{"formula": "lanthanum scandium sulfide La2ScS3", "sg": "P-3m1", "xc": "DFT-r2SCAN", "Drude plasma energy ħΩ_p [eV]": 5.07, "root mean square (RMS) electron velocity on the Fermi surface [×10⁵ m/s]": 6.43, "ρλ [×10⁻¹⁶ Ω m²]": 13.2, "lowest Drude plasma frequency [eV]": 4.77, "max. plasma freq. [eV]": 5.62, "ρλ product along the best axis [×10⁻¹⁶ Ω m²]": 11.3}
{"formula": "monoclinic ZrO2", "case": "B_i diffusion, triply positive", "xc": "DFT-HSE06", "remark": "this method missed its lab check", "migration barrier along [0 0 1] [eV]": 0.79}
{"formula": "Cd2ZnSe3", "sg": "P31m", "case": "S substituting for Se (next to 3 Cd and 1 Zn), 1 in 18", "xc": "DFT-PBEsol", "substitutional energy [eV]": -0.2}
{"formula": "BeHg4STe4", "sg": "Imm2", "xc": "PET-MAD-S 1.6 (machine-learned potential)", "remark": "without LO-TO splitting", "highest optical phonon frequency at Γ [cm^-1]": 460}
{"formula": "Ho2Si4CN6", "sg": "P21/c", "case": "N on Si's site, site 4e at 0.5 0.52 0.25", "xc": "r2SCAN with HSE06 band edges", "remark": "further charges may be stable", "ZPL position for hole capture by a center of charge 0 [eV]": 2.25, "lattice relaxation energy for hole capture by the 0 charge state [eV]": 0.97, "mean energy of the phonons coupled to hole capture by a centre of charge 0 [meV]": 56, "classical nonradiative hole-trapping barrier (defect charge 0 before capture) [eV]": 0.42, "luminescence peak if a centre of charge 0 captures a hole radiatively [eV]": 1.28, "spectral width of the emission at T = 300 K (h⁺ capture, initial q = 0) [eV]": 0.62}
{"formula": "Fe-Cu-Zn compound FeCuZn4", "sg": "Cmmm", "xc": "DFT-r2SCAN", "reflectance at 450 nm [%]": 59, "reflectance at 550 nm [%]": 57, "reflectance at 633 nm [%]": 56, "reflectance at 650 nm [%]": 56}
{"formula": "cubic SrS (100) on top of B1 LuN (100)", "xc": "r2SCAN+rVV10", "interfacial work of separation [J/m^2]": 0.554, "minimum atom–atom distance between film and substrate [Å]": 2.95, "interface dipole potential [eV]": -0.461}
{"formula": "lanthanum actinium phosphide LaAc2P3", "sg": "Immm", "xc": "r2SCAN+rVV10", "V/N [A^3/atom]": 30}
{"formula": "CsAl(NH2)4", "sg": "P4/n", "xc": "r2SCAN+rVV10", "main component V_zz of the EFG tensor at Cs [×10²¹ V/m²]": 6.00, "asymmetry parameter of the electric field gradient at Cs": 0.00, "magnitude of C_Q(Cs) [MHz]": 0.497, "highest Cs NQR frequency [MHz]": 0.107, "main component V_zz of the EFG tensor at Al [×10²¹ V/m²]": -0.89, "asymmetry parameter of the electric field gradient at Al": 0.00}
{"formula": "Mg-La-Zn compound Mg2La3Zn", "sg": "Cmmm", "xc": "DFT-r2SCAN", "D_calc [g/cm³]": 4.960, "mean nearest-neighbour distance [Å]": 3.301, "a-axis length [Å]": 5.510, "unit cell dimension b [Å]": 16.62, "unit-cell edge length c [Å]": 3.882, "⟨d⟩ from the Zn site to its 8 NNs [Å]": 3.294}
{"formula": "Ba-Au-In compound BaAuIn3", "sg": "I4mm", "case": "ε_biax = -2% in the (110) plane", "xc": "optPBE-vdW", "V/N [A^3/atom]": 29}
{"formula": "MgZnNiTi3O9", "sg": "P3", "xc": "r2SCAN+U", "single-axis rms displacement u_rms (Mg, 0 K) [Å]": 0.050, "single-axis rms displacement u_rms (Zn, 0 K) [Å]": 0.042, "single-axis rms displacement u_rms (Ni, 0 K) [Å]": 0.039, "single-axis rms displacement u_rms (Ti, 0 K) [Å]": 0.038, "single-axis rms displacement u_rms (O, 0 K) [Å]": 0.053}